formula, functional, remark, index of refraction (n) for 1550 nm light
As35Te24Se41 glass, r2SCAN with HSE06's shift, a learned potential made the glass, 3.394
Ga25Ag5Te70 glass, r2SCAN with HSE06's shift, a learned potential made the glass, 4.165
P8Se92 glass, r2SCAN with HSE06's shift, a learned potential made the glass, 2.651
Ga28Ge29Te26Se17 glass, r2SCAN with HSE06's shift, a learned potential made the glass, 3.677
Ge13As16Se71 glass, r2SCAN with HSE06's shift, a learned potential made the glass, 2.590
Ge6Sb17Se77 glass, r2SCAN with HSE06's shift, a learned potential made the glass, 2.974